DFT results

Mg$_2$Zn$_3$Ga$_8$ (space group C2/m) by DFT (r2SCAN) → avg. Bader charge (Mg) 1.56 e, avg. Bader charge (Zn) -0.06 e, avg. Bader charge (Ga) -0.37 e
CsTi(C2O4)2·5H2O (space group P21/m) by r2SCAN+U+rVV10 → bulk modulus K 32 GPa
RbNaUBr6 (space group P-31c) by r2SCAN+U → Na quadrupolar coupling constant C$_Q$ (absolute value) 0.168 MHz, Na NQR frequency ν$_{NQR}$ (highest line) 0.084 MHz, EFG V$_{zz}$ (Br) 9.40 ×10²¹ V/m², bromine electric field gradient (EFG) asymmetry parameter 0.43, Br quadrupolar coupling constant C$_Q$ (absolute value) 70.2 MHz, Br NQR frequency ν$_{NQR}$ (highest line) 36.1 MHz
La$_4$AsPSe$_2$ (space group P2/m) by r2SCAN+rVV10 → intraband plasma frequency 3.90 eV, Fermi velocity v$_F$ (rms) 6.51 ×10⁵ m/s, figure of merit ρ$_{0λ}$ 22.1 ×10⁻¹⁶ Ω m², smallest principal plasma frequency 3.77 eV, maximum Drude plasma frequency 4.07 eV, product of bulk resistivity and mean free path (ρ$_{0λ}$) along the optimal axis 20.6 ×10⁻¹⁶ Ω m²
Rb2Pt2Ge (space group Immm) by DFT (r2SCAN) → atomic volume 26 Å3/atom
Zr$_4$TaC$_4$ (100) surface (space group I4/m), thickness t = 14.5 Å by hybrid DFT (HSE06) → work function 3.2 eV
K$_3$LiP$_2$O$_7$ (space group C222$_1$) by DFT (r2SCAN) → avg. Bader charge (K) 0.87 e, avg. Bader charge (Li) 0.90 e, avg. Bader charge (P) 3.85 e, avg. Bader charge (O) -1.60 e
RbVCl$_3$ (space group P6$_3$/mmc) by hybrid DFT (HSE06) → electronic dielectric constant 2.93, refractive index n 1.71, refractive index anisotropy (Δn) 0.115, below-bandgap Fresnel reflectance 0.069, electronic polarizability 11.8 Å³ per formula unit
Y$_4$SiTeS$_2$ (space group P2/m) by DFT (r2SCAN) → centroid of the occupied Te 5p PDOS (E$_F$ = 0) -4.24 eV, 3p-projected electron count per S site in the occupied bands 4.7, centroid of the occupied S 3p PDOS (E$_F$ = 0) -5.09 eV
CuInW2O8 (space group C2/c), interstitial O, in the growth that favours it most by r2SCAN with HSE06 band edges (remark: further charges may be stable) → defect formation energy at mid-gap 2.33 eV
Ti4ZnC2S (space group P-6m2) by DFT (r2SCAN) → Ti 3d partial density of states at the Fermi level per eV per Ti atom 0.58, Zn 3d partial density of states at the Fermi level per eV per Zn atom 0.013, C 2p partial density of states at the Fermi level per eV per C atom 0.053, S 3p partial density of states at the Fermi level per eV per S atom 0.036
zinc-blende InSb (space group F-43m) by r2SCAN+rVV10 with the gap of HSE06, with independent particles → imaginary part of the film's refractive index at 365 nm 1.69, 365 nm refractive index (RI) of the film 3.83
Hf3Zr2TaN6 (space group C2/m) by DFT (r2SCAN) → Hf 5d partial density of states at the Fermi level per eV per Hf atom 0.37, Zr 4d partial density of states at the Fermi level per eV per Zr atom 0.59, Ta 5d partial density of states at the Fermi level per eV per Ta atom 0.77, N 2p partial density of states at the Fermi level per eV per N atom 0.11
ScMgFe4 (space group F-43m) by DFT (r2SCAN) (remark: metallic, and in good metals electrons carry most of the heat) → bulk-to-shear modulus ratio 1.76, longitudinal acoustic velocity 5.78 km s⁻¹, transverse sound velocity 3.29 km s⁻¹, mean sound speed 3.66 km s⁻¹, Θ$_D$ 445 K, minimum lattice thermal conductivity κ$_{min}$ 1.1 W/(m K)
C$_8$H$_6$F$_3$N$_5$O$_2$ (space group P-1) by r2SCAN+rVV10 → avg. Bader charge (C) 0.73 e, avg. Bader charge (H) 0.29 e, avg. Bader charge (O) -1.25 e, avg. Bader charge (N) -0.61 e, avg. Bader charge (F) -0.68 e
Co3Si (space group Fm-3m) by HISS → softest optical mode frequency at q = 0 (negative if unstable) 217.3 cm^-1
FeNi$_5$Pd$_2$ (space group I4/mmm) by DFT (r2SCAN) → D(E$_F$) 0.61 per eV per atom
monoclinic MnSb$_2$S$_4$ by r2SCAN+rVV10 → m$_h$ at 7° to [100] 0.54 m_0, m$_h$* (∥ b) 0.79 m_0, hole effective mass m$_h$* at 7° from the (001) normal 1.6 m_0
BaIr$_2$GeB (space group I4mm) by DFT (r2SCAN) → ε$_1$ at 633 nm 4.9, imaginary part of the dielectric function at 633 nm 12
NaTa0.25Nb0.75O3/KNbO3 on SrTiO3(001) by a dielectric-dependent hybrid+SOC (remark: this method failed a lab check: barrier for electrons) → conduction-band edge of KNbO$_3$ above that of NaTa$_{0.25}$Nb$_{0.75}$O$_3$ -0.494 eV
ScZrAu$_6$ (space group P4/mmm) by optB86b-vdW (remark: doubtful: it includes the strain energy of another functional's geometry) → heat of formation -0.4 eV atom⁻¹
ordered AgInSe$_{0.5}$S$_{1.5}$ (space group C2), strontium substituting for silver (Sr$_{Ag}$) by hybrid DFT (HSE06) → charge-state transition level (+1/0) referenced to the VBM 1.33 eV, charge-state transition level (+1/0) under the CBM 0.02 eV
InSb(P2O7)2 (space group Pna21) by DFT (r2SCAN) → elastic tensor component C$_{44}$ 44.8 GPa, elastic tensor component C$_{55}$ 45.9 GPa, elastic tensor component C$_{66}$ 40.4 GPa
SrMg$_6$Cu$_2$ (space group P4/mmm) by DFT (r2SCAN) → spectral width of the hyperbolic regime 0.00 eV, average imaginary part of the interband relative permittivity (800–2500 nm) 38